DFT results

crystal, space group, theory, elastic tensor component C46 [GPa]
Ag2Al2Se3S, C2, r2SCAN, -1.9
Zr2TiS6, C2/m, r2SCAN+rVV10, 21.3